First-principles data

According to r²SCAN, CoAu2AgIn [P3m1] (remark: another spin order may be lower) has a net moment of 1.96 μB/formula unit.

According to r²SCAN+U, TcTiMn2O6 [R-3] has a net moment of 0.00 μB/formula unit.